First-principles data

Within PBEsol+DMFT, NbSnPtS6 in P3m1 is found to have a coefficient of the T-linear term in the electronic heat capacity of 7.524 mJ/(mol K²). Within PBEsol+DMFT, Ti4VN4 in I4/m is found to have a coefficient of the T-linear term in the electronic heat capacity of 18.774 mJ/(mol K²). Ni2S2ClI in Pmm2 was studied in PBEsol+DMFT, where its coefficient of the T-linear term in the electronic heat capacity equals 13.686 mJ/(mol K²). Within PBEsol+DMFT, Mo in Im-3m (-0.5% uniaxial strain along [110]) is found to have a coefficient of the T-linear term in the electronic heat capacity of 1.511 mJ/(mol K²). Measurements on unstrained Mo (Im-3m) find a Sommerfeld coefficient of 1.83 mJ/(mol K²) (natural isotopic composition). Within PBEsol+DMFT, Mg3NbIr4 in Cmmm is found to have a coefficient of the T-linear term in the electronic heat capacity of 5.680 mJ/(mol K²). HfNbGe2 in Imm2 was studied in PBEsol+DMFT, where its coefficient of the T-linear term in the electronic heat capacity equals 9.412 mJ/(mol K²). Within PBEsol+DMFT, TaCrW2C3 in R3m (at 6 GPa) is found to have a coefficient of the T-linear term in the electronic heat capacity of 10.962 mJ/(mol K²). TiMo5Ge2 in P-4m2 was studied in PBEsol+DMFT, where its coefficient of the T-linear term in the electronic heat capacity equals 10.016 mJ/(mol K²).